Task: estimate the DFT-r2SCAN result for monoclinic Ta2Co7 (space group C2/m).
Answer: volume of the unit cell 217.5 Å³ and number of atoms in the cell 18

Task: estimate the r²SCAN+rVV10 result for Ta2NO7 (space group C2/m).
Answer: volume of the unit cell (80 atoms) 1167 Å³